Calculated properties

We ran HSE06 on Hf2SnO6 (hafnium tin oxide) (No. 60) and found that its unit cell volume (Z = 4) is 436.7 Å³ and its volume per atom is 12.13 Å³.
We ran r2SCAN on NiPt2P6 (Pnnm) and found that its volume of the unit cell (Z = 2) is 276.3 Å³.
We ran PET-MAD-S 1.6 (machine-learned potential) on intermetallic BaMg2Pb (No. 123) and found that its cell volume is 127.9 Å³, its number of atoms in the cell is 4 and its volume per atom is 31.98 Å³.
We ran r2SCAN+D3(BJ) on ordered Hf0.4Zr0.6S0.2Se1.8 (No. 8) and found that its volume of the unit cell (30 atoms) is 752.7 Å³ and its volume per atom is 25.09 Å³.
We ran r2SCAN on TlCrICl2 (No. 99) and found that its volume of the conventional unit cell (Z = 1) is 142.6 Å³.
We ran PBEsol on Cd4SnSe5 (I4/mmm) and found that its unit cell volume (20 atoms) is 460.1 Å³ and its volume per atom is 23.01 Å³.
We ran rVV10 on SrAlSiH (No. 156) and found that its cell volume (Z = 1) is 77.30 Å³.
We ran r2SCAN on intermetallic TiRhZnIn (No. 216) and found that its conventional cell volume is 253.0 Å³ and its number of atoms in the cell is 16.
We ran LDA on Ga2SeSTe (Cc) and found that its unit-cell volume is 516.5 Å³, its number of formula units Z is 4 and its volume per atom is 25.82 Å³.
When Al2O3 (aluminum oxide) (No. 162) is calculated with r2SCAN, the cell volume (Z = 4) is 210.6 Å³.
We ran PBE on BaSnS3 (barium tin sulfide) (No. 62) and found that its unit-cell volume is 505.2 Å³ and its number of formula units Z is 4.
When intermetallic Ba2Zn3Ag (No. 166) is calculated with r2SCAN, the cell volume (hexagonal axes, 18 atoms) is 455.9 Å³.
When CsNaLi2(N3)4 (C2/m) is calculated with r2SCAN, the unit cell volume (32 atoms) is 470.4 Å³ and the volume per atom is 14.70 Å³.
When Sc3RhAl3Si2 (scandium rhodium aluminum silicide) (No. 189) is calculated with r2SCAN+rVV10, the conventional cell volume (9 atoms) is 151.8 Å³.
When Cu3TeS (No. 11) is calculated with r2SCAN+rVV10, the cell volume is 181.0 Å³ and the number of formula units Z is 2.
When Rb2TeBr4 (No. 139) is calculated with PBEsol, the conventional cell volume is 535.0 Å³ and the number of atoms in the cell is 14.
When ScGe2SbSe5 (No. 156) is calculated with rev-vdW-DF2, the conventional cell volume is 217.1 Å³ and the number of formula units Z is 1.
When CaPbTe2 (calcium lead telluride) (No. 123) is calculated with r2SCAN+rVV10, the cell volume (Z = 1) is 132.9 Å³.
We ran r2SCAN on intermetallic BaCaMg2Ag4 (No. 166) and found that its cell volume (hexagonal axes) is 622.8 Å³ and its number of formula units Z is 3.
We ran r2SCAN on intermetallic La3Pd3Pt (No. 44) and found that its cell volume V (14 atoms) is 342.0 Å³.
We ran PET-MAD-S 1.6 (machine-learned potential) on BaAs3 (C2/m) and found that its unit-cell volume (Z = 4) is 448.3 Å³ and its volume per atom is 28.02 Å³.
When LuO(OH) (Amm2) is calculated with r2SCAN, the unit cell volume (Z = 2) is 88.72 Å³.
When Ga3AlSbP3 (Pm) is calculated with GFN1-xTB (tight binding), the unit cell volume is 187.0 Å³ and the number of atoms in the cell is 8.
When AuPd2Zn (P4/mmm) is calculated with rMS-RPBEl, the unit cell volume is 60.48 Å³ and the number of formula units Z is 1.
We ran r2SCAN+rVV10 on C4H8Cl3GaO (No. 11) and found that its cell volume V is 420.6 Å³, its number of atoms in the cell is 34 and its volume per atom is 12.37 Å³.
When Sc3InAlN5 (scandium indium aluminum nitride) (No. 160) is calculated with r2SCAN, the volume of the conventional unit cell (hexagonal axes) is 332.2 Å³ and the number of formula units Z is 3.
When TiAs (titanium arsenide) (No. 216) is calculated with LDA, the volume of the conventional unit cell is 179.4 Å³, the number of atoms in the cell is 8 and the volume per atom is 22.43 Å³.
When intermetallic Au4Mg3 (No. 71) is calculated with PBEsol, the volume of the unit cell (14 atoms) is 241.5 Å³ and the volume per atom is 17.25 Å³.
When GeMo2O7 (No. 62) is calculated with r2SCAN+rVV10, the conventional cell volume (40 atoms) is 428.0 Å³.
We ran GFN1-xTB (tight binding) on CoNi3Si8 (Cmmm) and found that its conventional cell volume (24 atoms) is 348.9 Å³.
When Na2Zr3Cl8 (sodium zirconium chloride) (No. 160) is calculated with PBEsol, the unit cell volume (hexagonal axes) is 900.5 Å³ and the number of atoms in the cell is 39.
We ran LDA on intermetallic LiZn (No. 123) and found that its cell volume is 26.29 Å³ and its number of formula units Z is 1.